DFT results

Compound, Functional, Interface separation energy [J m-2], Shortest interfacial contact distance [Å], Interface dipole (ID) [eV]
Nb2O5(100)/AlSb(110) interface, r²SCAN+rVV10, 0.867, 1.79, 0.210
C2/m HgCdO2(11-1) on P42/mnm TiO2(100), r²SCAN+rVV10, 0.793, 1.84, -1.59